Crystal  Space group  System  Functional  Remark  Result
Zr2FeAg  P4/mmm  -  r2SCAN meta-GGA  -  mean net atomic charge of Zr from Bader analysis 1.23 e; mean net atomic charge of Fe from Bader analysis -1.32 e; mean net atomic charge of Ag from Bader analysis -1.15 e
BeCdGe2As4  I-4  -1% uniaxial strain along [001]  r2SCAN meta-GGA  -  strain energy 0.523 meV atom⁻¹; uniaxial stress (+ tensile, − compressive) -0.750 GPa
GeO₈Ti₃  C222  -  r2SCAN meta-GGA  -  mean CLTE (200 K) 3.4 ppm/K; mean CLTE (300 K) 4.8 ppm/K; mean CLTE (400 K) 5.6 ppm/K; mean CLTE (500 K) 6.0 ppm/K; mean CLTE (700 K) 6.5 ppm/K; mean CLTE (1000 K) 6.8 ppm/K
Mg₆Sc₅Zr  Cmmm  -  r2SCAN meta-GGA  -  magnetization M 0.00 μ_B/atom
Ga₄NiRh₃Y₂  P4̄m2  -  r2SCAN meta-GGA  -  4d orbital population per Y atom (occupied states) 1.8; occupied Y 4d band centre relative to EF -2.73 eV; 3d orbital population per Ni atom (occupied states) 8.9; occupied Ni 3d band centre relative to EF -1.93 eV; 4d orbital population per Rh atom (occupied states) 8.4; occupied Rh 4d band centre relative to EF -2.71 eV
Er3Si5 on CdSe(10-10)  -  -  r2SCAN meta-GGA  -  areal energy density of the interface -0.412 J/m^2
CaYPd2In4  Amm2  -  r2SCAN meta-GGA  -  Re(ε) at 633 nm -3.7; absorptive part ε2 of the complex permittivity for 633 nm light 19
TiCrCu4Al2  P4/mmm  -  r2SCAN meta-GGA  -  principal EFG component Vzz at the Ti site -0.93 ×10²¹ V/m²; electric field gradient asymmetry η at the titanium nucleus 0.00; absolute value of eQV_zz/h at the titanium nucleus 5.56 MHz; maximum titanium nuclear quadrupole resonance (NQR) frequency 1.19 MHz; principal EFG component Vzz at the Cr site -0.01 ×10²¹ V/m²; principal EFG component Vzz at the Cu site -0.55 ×10²¹ V/m²
MgCu4Sn-type MgNdNi₄  -  -  r2SCAN meta-GGA  -  B0 126 GPa
Ca3Cu2Zn2P4  P-3m1  holes  r2SCAN + SOC  The undoped crystal's own electrons and holes change the coefficient by 10 μV/K or more up to 10¹⁸ per cm³ at 300 K, up to 10¹⁹ at 600 K and up to 10²⁰ at 900 K, and the second set's often at heavier doping and lower temperature too. Those values hang on the gap, and on giving electrons and holes the same relaxation time. r2SCAN usually makes a gap too narrow. HSE06 gives these bands a gap of 0.64 eV  maximum PF/τ at room temperature 6.9 ×10¹⁰ W/(m K² s); maximum PF/τ at 600 K 13 ×10¹⁰ W/(m K² s); maximum PF/τ at 900 K 18 ×10¹⁰ W/(m K² s)
Rh2CuIn3  Cmmm  -  HISS  -  calculated bandgap 0.00 eV
Ba₆Cu₃N₅  P4₂mc  -  r2SCAN shifted to the HSE06 gap  -  calculated absorption onset energy minus bandgap 0.54 eV; lowest photon energy with direct absorption coefficient α_dir ≥ 10 μm⁻¹ 2.08 eV; optical absorption coefficient for vertical transitions at a wavelength of 589 nm 11 per μm; ideal PCE at 0.5 μm absorber thickness (direct transitions only) 19.2 %
Cu₂O₃Sr  Cmmm  Cu and Sr on each other's sites, charge: 0  r2SCAN meta-GGA  ends as another defect, in which an exchanged atom lies far from the site that it was given  formation energy of a close antisite pair 2.60 eV
AgLaOTe  P4/nmm  Sr substitutional on Ag, in the growth that favours it most  r2SCAN with HSE06 band edges  further charges may be stable  defect formation energy E^f for a mid-gap Fermi level 2.70 eV
As₂Ga₄NSb  I4̄2m  -  r2SCAN meta-GGA  -  lowest zone-centre optic mode frequency (negative when imaginary) 85.28 cm-1
C8H18N3S3V  P21  -  r2SCAN+rVV10  -  2p orbital population per C atom (occupied states) 2.9; occupied C 2p band centre relative to the VBM -5.99 eV; 3p orbital population per S atom (occupied states) 4.4; occupied S 3p band centre relative to the VBM -2.24 eV
In5Al2As7  R3m  -  PET-OMat-S (machine-learned potential)  -  cell volume per atom 27.8 Å3/atom
As₄CuNi₃Sr₂  P4̄m2  -  r2SCAN meta-GGA  -  calculated bandgap 0.00 eV
Ir₃Si₄Y₂  Cmce  -  r2SCAN meta-GGA  -  4d orbital population per Y atom (occupied states) 2.3; occupied Y 4d band centre relative to EF -3.11 eV; 5d orbital population per Ir atom (occupied states) 8.1; occupied Ir 5d band centre relative to EF -3.49 eV; 3p orbital population per Si atom (occupied states) 2.8; occupied Si 3p band centre relative to EF -4.02 eV
AgAu₂Ga₂Sc  P3̄m1  -  DFT (PBEsol)  -  formation enthalpy -0.48 eV atom⁻¹
CaIr₂LaMg₄  Amm2  -  r2SCAN meta-GGA  -  shear elastic modulus 29.1 GPa; modulus of elasticity 75.3 GPa; Poisson's ratio (μ) 0.29; crystallographic density Dx 6.08 g/cm^3; hydrostatic bulk modulus 60.7 GPa; A^U 0.40
Na₃O₄Pa  Fmmm  -  r2SCAN shifted to the HSE06 gap  -  lowest photon energy with direct absorption coefficient α_dir ≥ 1 μm⁻¹ 5.47 eV; calculated absorption onset energy minus bandgap 0.44 eV; lowest photon energy with direct absorption coefficient α_dir ≥ 10 μm⁻¹ 6.23 eV; optical absorption coefficient for vertical transitions at a wavelength of 589 nm 0.00 per μm; ideal PCE at 0.5 μm absorber thickness (direct transitions only) 0.0 %
wurtz-stannite Cu₂MgS₄Si  -  electrons  r2SCAN + SOC  -  600 K Seebeck coefficient when doped to 1e+18 carriers per cubic centimeter -538 μV K⁻¹; 600 K Seebeck coefficient when doped to 1e+19 carriers per cubic centimeter -351 μV K⁻¹; 600 K Seebeck coefficient when doped to 1e+20 carriers per cubic centimeter -216 μV K⁻¹; 600 K Seebeck coefficient when doped to 1e+21 carriers per cubic centimeter -102 μV K⁻¹
GaAs with an a-Hf₂La₂O₇ overlayer  -  -  dielectric-dependent PBE0  a learned potential made the glass; this method failed its lab check  calculated band gap of the dielectric 5.764 eV
C3H7ClN6  C2/m  -  r2SCAN+rVV10  -  mean net atomic charge of C from Bader analysis 1.75 e; mean net atomic charge of H from Bader analysis 0.50 e; mean net atomic charge of N from Bader analysis -1.33 e; mean net atomic charge of Cl from Bader analysis -0.78 e
a-Al₂O₃/Rh₃Sr interface  -  -  r2SCAN with HSE06 band edges  a learned potential made the glass; doubtful  hole injection barrier 4.83 eV
Fr₂HgPo₂  C2/m  -  r2SCAN+rVV10  -  effective electron mass at 18° to the a* axis 0.19 m₀; electron effective mass along the b axis 0.25 m₀; me* (18° from [001]) 0.39 m₀
CdHg₂O₆Se  P1̄  -  r2SCAN meta-GGA  -  2p orbital population per O atom (occupied states) 5.0; occupied O 2p band centre relative to the VBM -2.78 eV
GeIn₂Po  I4̄2d  -  HSE06 hybrid DFT  -  calculated band-gap energy (incl. SOC) 0.00 eV
AsHg₄I₅  Cmce  -  r2SCAN+rVV10  -  mean net atomic charge of Hg from Bader analysis 0.35 e; mean net atomic charge of As from Bader analysis 0.08 e; mean net atomic charge of I from Bader analysis -0.29 e
Bi₃CuZr₂  P4̄m2  (001) surface, sites: 1  RPA, on RPBE's structures  -  H adsorption energy (RPA) -0.33 eV; Cl adsorption energy (RPA) -0.85 eV; E_ads(H) − E_ads(Cl) (RPA) 0.51 eV
Co₄MgTb  F4̄3m  (111) surface, outermost layer Tb, subsurface 3 Co and, on the other side, outermost layer Co, subsurface Mg  r2SCAN meta-GGA  -  mean specific surface energy 1.69 J/m^2; directionally averaged mean tensile surface stress f 2.9 N/m